DFT results

According to PBE+D3(BJ), a neutral As interstitial in gray As (R-3m) (32-atom cell, from the pure elements) (remark: doubtful: it includes the strain energy of another functional's geometry) has an E<sub>f</sub> of 2.3 eV.
At the DFT-PBEsol level, a neutral carbon vacancy in trigonal Zr<sub>3</sub>CN<sub>2</sub> (P-3m1, no. 164) (24-atom cell, from the pure elements) shows an E<sub>f</sub> of 1.6 eV.
At the DFT (r2SCAN) level, a neutral oxygen vacancy in trigonal V<sub>2</sub>Si<sub>2</sub>O<sub>9</sub> (P-3m1, no. 164) (O-rich) shows an E<sub>f</sub> of 4.1 eV.
At the DFT (r2SCAN) level, a neutral F interstitial in MgZn3O4 (Pm-3m) (32-atom cell, from the pure elements) (remark: doubtful: it includes the strain energy of another functional's geometry) shows an E<sub>f</sub> of 0.8 eV.
According to DFT-PBE, a neutral oxygen vacancy (site 1 of 2) in orthorhombic lanthanum aluminum oxide (LaAlO<sub>3</sub>) (Imma, no. 74) (40-atom cell, from the pure elements) has an E<sub>f</sub> of 6.1 eV.
According to DFT (LDA), a neutral fluorine interstitial defect in ferroelectric lithium metaniobate (40-atom cell, from the pure elements) has an E<sub>f</sub> of 0.2 eV.
According to RPBE+D3, a neutral Al vacancy in In3AlO6 (R3) (40-atom cell, from the pure elements) (remark: doubtful: it includes the strain energy of another functional's geometry) has an E<sub>f</sub> of 12.1 eV.
According to MACE-MPA-0 (machine-learned potential), a neutral Si-on-N antisite in willemite-II Si3N4 (I-43d) (28-atom cell, Si-rich) has an E<sub>f</sub> of 4.7 eV.